Simulation summary

Q: What does r2SCAN+rVV10 give for the potassium zirconium chloride KZrCl₁₄ (#1)?
A: The unit cell volume (16 atoms) is 472.0 Å³ and the volume per atom is 29.50 Å³.

Task: estimate the MACE-MPA-0 (machine-learned potential) result for Ag<sub>3</sub>Bi<sub>3</sub>ZrS<sub>8</sub> (R-3m, #166).
Answer: unit cell volume (hexagonal axes, 45 atoms) 1066 Å³